We ran HSE06+SOC on conduction-band electrons in La-Mg-Sn compound LaMgSn2 [I-42m] and found that its absolute Seebeck coefficient S(T = 900 K) at doping level N = 1e+18 cm⁻³ is 12 uV/K, its absolute Seebeck coefficient S(T = 900 K) at doping level N = 1e+19 cm⁻³ is 12 uV/K, its absolute Seebeck coefficient S(T = 900 K) at doping level N = 1e+20 cm⁻³ is 10 uV/K and its absolute Seebeck coefficient S(T = 900 K) at doping level N = 1e+21 cm⁻³ is 7 uV/K. When conduction-band electrons in calcium beryllium arsenide CaBe2As2 [P-3m1] is calculated with r2SCAN+SOC (remark: The undoped crystal's own electrons and holes change the coefficient by 10 μV/K or more up to 10¹⁸ per cm³ at 900 K, and the second set's often at heavier doping and lower temperature too. Those values hang on the gap, and on giving electrons and holes the same relaxation time. r2SCAN usually makes a gap too narrow. HSE06 gives these bands a gap of 1.14 eV), the absolute Seebeck coefficient S(T = 900 K) at doping level N = 1e+18 cm⁻³ is -498 uV/K, the absolute Seebeck coefficient S(T = 900 K) at doping level N = 1e+19 cm⁻³ is -516 uV/K, the absolute Seebeck coefficient S(T = 900 K) at doping level N = 1e+20 cm⁻³ is -322 uV/K and the absolute Seebeck coefficient S(T = 900 K) at doping level N = 1e+21 cm⁻³ is -131 uV/K. When conduction-band electrons in ruthenium hafnium silicide Ru2HfSi [Fm-3m] is calculated with HSE06+SOC, the absolute Seebeck coefficient S(T = 900 K) at doping level N = 1e+18 cm⁻³ is 74 uV/K, the absolute Seebeck coefficient S(T = 900 K) at doping level N = 1e+19 cm⁻³ is -535 uV/K, the absolute Seebeck coefficient S(T = 900 K) at doping level N = 1e+20 cm⁻³ is -398 uV/K and the absolute Seebeck coefficient S(T = 900 K) at doping level N = 1e+21 cm⁻³ is -202 uV/K. We ran HSE06+SOC on valence-band holes in tantalum platinum sulfide TaPtS5 [Cmcm] and found that its absolute Seebeck coefficient S(T = 900 K) at doping level N = 1e+19 cm⁻³ is 4 uV/K, its absolute Seebeck coefficient S(T = 900 K) at doping level N = 1e+20 cm⁻³ is 4 uV/K and its absolute Seebeck coefficient S(T = 900 K) at doping level N = 1e+21 cm⁻³ is 10 uV/K. When valence-band holes in O5 Si1 W1 [C2/c] is calculated with HSE06+SOC, the absolute Seebeck coefficient S(T = 900 K) at doping level N = 1e+18 cm⁻³ is 819 uV/K, the absolute Seebeck coefficient S(T = 900 K) at doping level N = 1e+19 cm⁻³ is 621 uV/K, the absolute Seebeck coefficient S(T = 900 K) at doping level N = 1e+20 cm⁻³ is 423 uV/K and the absolute Seebeck coefficient S(T = 900 K) at doping level N = 1e+21 cm⁻³ is 226 uV/K. When valence-band holes in Mo1 O7 Te1 Zn2 [P2_1] is calculated with r2SCAN+SOC (remark: The holes are so heavy that they may hop rather than move in bands, which the calculation assumes), the absolute Seebeck coefficient S(T = 900 K) at doping level N = 1e+18 cm⁻³ is 855 uV/K, the absolute Seebeck coefficient S(T = 900 K) at doping level N = 1e+19 cm⁻³ is 656 uV/K, the absolute Seebeck coefficient S(T = 900 K) at doping level N = 1e+20 cm⁻³ is 458 uV/K and the absolute Seebeck coefficient S(T = 900 K) at doping level N = 1e+21 cm⁻³ is 259 uV/K. We ran r2SCAN+SOC on valence-band holes in indium sulfide In2S [P31m] (remark: The undoped crystal's own electrons and holes change the coefficient by 10 μV/K or more up to 10²⁰ per cm³ at 300 K, up to 10²⁰ at 600 K and up to 10²¹ at 900 K, and the second set's often at heavier doping and lower temperature too. Those values hang on the overlap, and on giving electrons and holes the same relaxation time. r2SCAN can close a real gap. HSE06 gives these bands no gap) and found that its absolute Seebeck coefficient S(T = 900 K) at doping level N = 1e+18 cm⁻³ is 44 uV/K, its absolute Seebeck coefficient S(T = 900 K) at doping level N = 1e+19 cm⁻³ is 45 uV/K, its absolute Seebeck coefficient S(T = 900 K) at doping level N = 1e+20 cm⁻³ is 56 uV/K and its absolute Seebeck coefficient S(T = 900 K) at doping level N = 1e+21 cm⁻³ is 75 uV/K. We ran HSE06+SOC on valence-band holes in benitoite-type BaZrSi3O9 and found that its absolute Seebeck coefficient S(T = 900 K) at doping level N = 1e+18 cm⁻³ is 795 uV/K, its absolute Seebeck coefficient S(T = 900 K) at doping level N = 1e+19 cm⁻³ is 596 uV/K, its absolute Seebeck coefficient S(T = 900 K) at doping level N = 1e+20 cm⁻³ is 398 uV/K and its absolute Seebeck coefficient S(T = 900 K) at doping level N = 1e+21 cm⁻³ is 199 uV/K. When valence-band holes in silver magnesium titanium selenide Ag2MgTiSe4 [I-4] is calculated with r2SCAN+SOC (remark: The undoped crystal's own electrons and holes change the coefficient by 10 μV/K or more up to 10¹⁸ per cm³ at 900 K, and the second set's often at heavier doping and lower temperature too. Those values hang on the gap, and on giving electrons and holes the same relaxation time. r2SCAN usually makes a gap too narrow. HSE06 gives these bands a gap of 2.02 eV), the absolute Seebeck coefficient S(T = 900 K) at doping level N = 1e+18 cm⁻³ is 732 uV/K, the absolute Seebeck coefficient S(T = 900 K) at doping level N = 1e+19 cm⁻³ is 568 uV/K, the absolute Seebeck coefficient S(T = 900 K) at doping level N = 1e+20 cm⁻³ is 371 uV/K and the absolute Seebeck coefficient S(T = 900 K) at doping level N = 1e+21 cm⁻³ is 180 uV/K. When valence-band holes in lanthanum rhodium carbide LaRhC2 [P4_1] is calculated with r2SCAN+SOC (remark: The undoped crystal's own electrons and holes change the coefficient by 10 μV/K or more up to 10²⁰ per cm³ at 300 K, up to 10²⁰ at 600 K and up to 10²¹ at 900 K, and the second set's often at heavier doping and lower temperature too. Those values hang on the gap, and on giving electrons and holes the same relaxation time. r2SCAN can close a real gap. HSE06 gives these bands a gap of 0.19 eV), the absolute Seebeck coefficient S(T = 900 K) at doping level N = 1e+18 cm⁻³ is 19 uV/K, the absolute Seebeck coefficient S(T = 900 K) at doping level N = 1e+19 cm⁻³ is 21 uV/K, the absolute Seebeck coefficient S(T = 900 K) at doping level N = 1e+20 cm⁻³ is 39 uV/K and the absolute Seebeck coefficient S(T = 900 K) at doping level N = 1e+21 cm⁻³ is 84 uV/K. When conduction-band electrons in Bi2 Ge3 Se6 [R3m] is calculated with HSE06+SOC, the absolute Seebeck coefficient S(T = 900 K) at doping level N = 1e+18 cm⁻³ is -10 uV/K, the absolute Seebeck coefficient S(T = 900 K) at doping level N = 1e+19 cm⁻³ is -10 uV/K, the absolute Seebeck coefficient S(T = 900 K) at doping level N = 1e+20 cm⁻³ is -12 uV/K and the absolute Seebeck coefficient S(T = 900 K) at doping level N = 1e+21 cm⁻³ is -26 uV/K. When conduction-band electrons in NASICON-type SrZr4(PO4)6 is calculated with HSE06+SOC (remark: The electrons are so heavy that they may hop rather than move in bands, which the calculation assumes), the absolute Seebeck coefficient S(T = 900 K) at doping level N = 1e+18 cm⁻³ is -799 uV/K, the absolute Seebeck coefficient S(T = 900 K) at doping level N = 1e+19 cm⁻³ is -600 uV/K, the absolute Seebeck coefficient S(T = 900 K) at doping level N = 1e+20 cm⁻³ is -402 uV/K and the absolute Seebeck coefficient S(T = 900 K) at doping level N = 1e+21 cm⁻³ is -204 uV/K. When valence-band holes in lanthanum gallium oxide LaGaO3 [Imma] is calculated with r2SCAN+SOC, the absolute Seebeck coefficient S(T = 900 K) at doping level N = 1e+18 cm⁻³ is 869 uV/K, the absolute Seebeck coefficient S(T = 900 K) at doping level N = 1e+19 cm⁻³ is 671 uV/K, the absolute Seebeck coefficient S(T = 900 K) at doping level N = 1e+20 cm⁻³ is 473 uV/K and the absolute Seebeck coefficient S(T = 900 K) at doping level N = 1e+21 cm⁻³ is 275 uV/K. We ran r2SCAN+SOC on valence-band holes in As2 O8 Sc1 Y1 [I-4m2] and found that its absolute Seebeck coefficient S(T = 900 K) at doping level N = 1e+18 cm⁻³ is 869 uV/K, its absolute Seebeck coefficient S(T = 900 K) at doping level N = 1e+19 cm⁻³ is 670 uV/K, its absolute Seebeck coefficient S(T = 900 K) at doping level N = 1e+20 cm⁻³ is 472 uV/K and its absolute Seebeck coefficient S(T = 900 K) at doping level N = 1e+21 cm⁻³ is 277 uV/K. We ran HSE06+SOC on valence-band holes in strontium zinc platinum oxide Sr3ZnPtO6 [R-3c] and found that its absolute Seebeck coefficient S(T = 900 K) at doping level N = 1e+18 cm⁻³ is 781 uV/K, its absolute Seebeck coefficient S(T = 900 K) at doping level N = 1e+19 cm⁻³ is 583 uV/K, its absolute Seebeck coefficient S(T = 900 K) at doping level N = 1e+20 cm⁻³ is 384 uV/K and its absolute Seebeck coefficient S(T = 900 K) at doping level N = 1e+21 cm⁻³ is 180 uV/K. We ran HSE06+SOC on conduction-band electrons in Ba1 C2 Mg1 O6 [R-3c] and found that its absolute Seebeck coefficient S(T = 900 K) at doping level N = 1e+18 cm⁻³ is -672 uV/K, its absolute Seebeck coefficient S(T = 900 K) at doping level N = 1e+19 cm⁻³ is -475 uV/K, its absolute Seebeck coefficient S(T = 900 K) at doping level N = 1e+20 cm⁻³ is -282 uV/K and its absolute Seebeck coefficient S(T = 900 K) at doping level N = 1e+21 cm⁻³ is -116 uV/K. When conduction-band electrons in shandite Co3InSnS2 is calculated with HSE06+SOC, the absolute Seebeck coefficient S(T = 900 K) at doping level N = 1e+18 cm⁻³ is 231 uV/K, the absolute Seebeck coefficient S(T = 900 K) at doping level N = 1e+20 cm⁻³ is -419 uV/K and the absolute Seebeck coefficient S(T = 900 K) at doping level N = 1e+21 cm⁻³ is -253 uV/K. When conduction-band electrons in Nb-Co-Sn compound NbCoSn [F-43m] is calculated with r2SCAN+SOC (remark: The undoped crystal's own electrons and holes change the coefficient by 10 μV/K or more up to 10¹⁹ per cm³ at 900 K, and the second set's often at heavier doping and lower temperature too. Those values hang on the gap, and on giving electrons and holes the same relaxation time. HSE06 gives these bands a gap of 1.41 eV), the absolute Seebeck coefficient S(T = 900 K) at doping level N = 1e+18 cm⁻³ is -365 uV/K, the absolute Seebeck coefficient S(T = 900 K) at doping level N = 1e+19 cm⁻³ is -592 uV/K, the absolute Seebeck coefficient S(T = 900 K) at doping level N = 1e+20 cm⁻³ is -406 uV/K and the absolute Seebeck coefficient S(T = 900 K) at doping level N = 1e+21 cm⁻³ is -217 uV/K. When conduction-band electrons in barium platinum zirconium oxide Ba3Pt2ZrO9 [P6_3/mmc] is calculated with HSE06+SOC, the absolute Seebeck coefficient S(T = 900 K) at doping level N = 1e+18 cm⁻³ is -830 uV/K, the absolute Seebeck coefficient S(T = 900 K) at doping level N = 1e+19 cm⁻³ is -632 uV/K, the absolute Seebeck coefficient S(T = 900 K) at doping level N = 1e+20 cm⁻³ is -434 uV/K and the absolute Seebeck coefficient S(T = 900 K) at doping level N = 1e+21 cm⁻³ is -241 uV/K. We ran r2SCAN+SOC on electrons in Ru2SbAs3 [Pm] (remark: The undoped crystal's own electrons and holes change the coefficient by 10 μV/K or more up to 10¹⁸ per cm³ at 300 K, up to 10¹⁹ at 600 K and up to 10²⁰ at 900 K, and the second set's often at heavier doping and lower temperature too. Those values, of which some even have their sign reversed, hang on the gap, and on giving electrons and holes the same relaxation time. r2SCAN usually makes a gap too narrow. HSE06 gives these bands a gap of 0.64 eV) and found that its absolute Seebeck coefficient S(T = 900 K) at doping level N = 1e+18 cm⁻³ is 27 uV/K, its absolute Seebeck coefficient S(T = 900 K) at doping level N = 1e+19 cm⁻³ is -13 uV/K, its absolute Seebeck coefficient S(T = 900 K) at doping level N = 1e+20 cm⁻³ is -222 uV/K and its absolute Seebeck coefficient S(T = 900 K) at doping level N = 1e+21 cm⁻³ is -145 uV/K. When holes in Sr2WO5 [Pnma] is calculated with HSE06+SOC, the absolute Seebeck coefficient S(T = 900 K) at doping level N = 1e+18 cm⁻³ is 833 uV/K, the absolute Seebeck coefficient S(T = 900 K) at doping level N = 1e+19 cm⁻³ is 634 uV/K, the absolute Seebeck coefficient S(T = 900 K) at doping level N = 1e+20 cm⁻³ is 436 uV/K and the absolute Seebeck coefficient S(T = 900 K) at doping level N = 1e+21 cm⁻³ is 240 uV/K. When conduction-band electrons in (UO2)2(C2O4)(OH)2·2H2O [P-1] is calculated with r2SCAN+SOC (remark: The electrons are so heavy that they may hop rather than move in bands, which the calculation assumes), the absolute Seebeck coefficient S(T = 900 K) at doping level N = 1e+18 cm⁻³ is -866 uV/K, the absolute Seebeck coefficient S(T = 900 K) at doping level N = 1e+19 cm⁻³ is -668 uV/K, the absolute Seebeck coefficient S(T = 900 K) at doping level N = 1e+20 cm⁻³ is -469 uV/K and the absolute Seebeck coefficient S(T = 900 K) at doping level N = 1e+21 cm⁻³ is -268 uV/K. We ran HSE06+SOC on electrons in Cu2Al2Te3S [C2] and found that its absolute Seebeck coefficient S(T = 900 K) at doping level N = 1e+18 cm⁻³ is -518 uV/K, its absolute Seebeck coefficient S(T = 900 K) at doping level N = 1e+19 cm⁻³ is -328 uV/K, its absolute Seebeck coefficient S(T = 900 K) at doping level N = 1e+20 cm⁻³ is -190 uV/K and its absolute Seebeck coefficient S(T = 900 K) at doping level N = 1e+21 cm⁻³ is -103 uV/K. When valence-band holes in alpha-Ca2P2O7 is calculated with r2SCAN+SOC (remark: The holes are so heavy that they may hop rather than move in bands, which the calculation assumes), the absolute Seebeck coefficient S(T = 900 K) at doping level N = 1e+18 cm⁻³ is 839 uV/K, the absolute Seebeck coefficient S(T = 900 K) at doping level N = 1e+19 cm⁻³ is 641 uV/K, the absolute Seebeck coefficient S(T = 900 K) at doping level N = 1e+20 cm⁻³ is 442 uV/K and the absolute Seebeck coefficient S(T = 900 K) at doping level N = 1e+21 cm⁻³ is 244 uV/K. We ran r2SCAN+SOC on conduction-band electrons in Mg1 O6 Pd1 Te1 [P-31c] and found that its absolute Seebeck coefficient S(T = 900 K) at doping level N = 1e+18 cm⁻³ is -855 uV/K, its absolute Seebeck coefficient S(T = 900 K) at doping level N = 1e+19 cm⁻³ is -657 uV/K, its absolute Seebeck coefficient S(T = 900 K) at doping level N = 1e+20 cm⁻³ is -459 uV/K and its absolute Seebeck coefficient S(T = 900 K) at doping level N = 1e+21 cm⁻³ is -261 uV/K. When valence-band holes in indium molybdenum selenide InMo3Se3 [P6_3/m] is calculated with r2SCAN+SOC (remark: The undoped crystal's own electrons and holes change the coefficient by 10 μV/K or more up to 10²⁰ per cm³ at 300 K, up to 10²⁰ at 600 K and up to 10²⁰ at 900 K, and the second set's often at heavier doping and lower temperature too. Those values, of which some even have their sign reversed, hang on the overlap, and on giving electrons and holes the same relaxation time. r2SCAN can close a real gap. HSE06 gives these bands no gap), the absolute Seebeck coefficient S(T = 900 K) at doping level N = 1e+18 cm⁻³ is -4 uV/K, the absolute Seebeck coefficient S(T = 900 K) at doping level N = 1e+19 cm⁻³ is -4 uV/K, the absolute Seebeck coefficient S(T = 900 K) at doping level N = 1e+20 cm⁻³ is -5 uV/K and the absolute Seebeck coefficient S(T = 900 K) at doping level N = 1e+21 cm⁻³ is -16 uV/K. We ran r2SCAN+SOC on valence-band holes in potassium copper phosphide K3Cu3P2 [R-3m] (remark: The undoped crystal's own electrons and holes change the coefficient by 10 μV/K or more up to 10¹⁸ per cm³ at 900 K, and the second set's often at heavier doping and lower temperature too. Those values hang on the gap, and on giving electrons and holes the same relaxation time. r2SCAN usually makes a gap too narrow. HSE06 gives these bands a gap of 2.08 eV) and found that its absolute Seebeck coefficient S(T = 900 K) at doping level N = 1e+18 cm⁻³ is 775 uV/K, its absolute Seebeck coefficient S(T = 900 K) at doping level N = 1e+19 cm⁻³ is 591 uV/K, its absolute Seebeck coefficient S(T = 900 K) at doping level N = 1e+20 cm⁻³ is 394 uV/K and its absolute Seebeck coefficient S(T = 900 K) at doping level N = 1e+21 cm⁻³ is 201 uV/K. We ran HSE06+SOC on holes in Cs2CO3 [Pnma] (remark: The holes are so heavy that they may hop rather than move in bands, which the calculation assumes) and found that its absolute Seebeck coefficient S(T = 900 K) at doping level N = 1e+18 cm⁻³ is 817 uV/K, its absolute Seebeck coefficient S(T = 900 K) at doping level N = 1e+19 cm⁻³ is 618 uV/K, its absolute Seebeck coefficient S(T = 900 K) at doping level N = 1e+20 cm⁻³ is 419 uV/K and its absolute Seebeck coefficient S(T = 900 K) at doping level N = 1e+21 cm⁻³ is 216 uV/K. We ran HSE06+SOC on valence-band holes in B1 Na2 O3 Rb1 [Pmmn] and found that its absolute Seebeck coefficient S(T = 900 K) at doping level N = 1e+18 cm⁻³ is 792 uV/K, its absolute Seebeck coefficient S(T = 900 K) at doping level N = 1e+19 cm⁻³ is 594 uV/K, its absolute Seebeck coefficient S(T = 900 K) at doping level N = 1e+20 cm⁻³ is 396 uV/K and its absolute Seebeck coefficient S(T = 900 K) at doping level N = 1e+21 cm⁻³ is 203 uV/K. When valence-band holes in Ag1 C1 O2 [P2_1/c] is calculated with HSE06+SOC, the absolute Seebeck coefficient S(T = 900 K) at doping level N = 1e+18 cm⁻³ is 853 uV/K, the absolute Seebeck coefficient S(T = 900 K) at doping level N = 1e+19 cm⁻³ is 654 uV/K, the absolute Seebeck coefficient S(T = 900 K) at doping level N = 1e+20 cm⁻³ is 456 uV/K and the absolute Seebeck coefficient S(T = 900 K) at doping level N = 1e+21 cm⁻³ is 256 uV/K. We ran HSE06+SOC on valence-band holes in strontium zirconium oxide SrZrO3 [Imma] and found that its absolute Seebeck coefficient S(T = 900 K) at doping level N = 1e+18 cm⁻³ is 863 uV/K, its absolute Seebeck coefficient S(T = 900 K) at doping level N = 1e+19 cm⁻³ is 665 uV/K, its absolute Seebeck coefficient S(T = 900 K) at doping level N = 1e+20 cm⁻³ is 467 uV/K and its absolute Seebeck coefficient S(T = 900 K) at doping level N = 1e+21 cm⁻³ is 272 uV/K. We ran HSE06+SOC on conduction-band electrons in As2 Ge1 Se4 [R-3m] and found that its absolute Seebeck coefficient S(T = 900 K) at doping level N = 1e+18 cm⁻³ is -250 uV/K, its absolute Seebeck coefficient S(T = 900 K) at doping level N = 1e+19 cm⁻³ is -410 uV/K, its absolute Seebeck coefficient S(T = 900 K) at doping level N = 1e+20 cm⁻³ is -249 uV/K and its absolute Seebeck coefficient S(T = 900 K) at doping level N = 1e+21 cm⁻³ is -135 uV/K.